Simulation summary

ΔSCF r2SCAN with Berry-phase dipoles run on OV⁰ defect with three cap-site Sn atoms in cubic SiC strained by (+0.8%, +0.8%, −1.5%) finished: linear Stark dipole along the z axis = 0.0584 D